DFT results

A15 Nb3Au by BEEF-vdW => unit cell volume 144.4 Å³, number of atoms in the cell 8
LuGd3Mn2Ga6 in C2/m by PBE+U => unit cell volume 967.2 Å³, number of formula units Z 4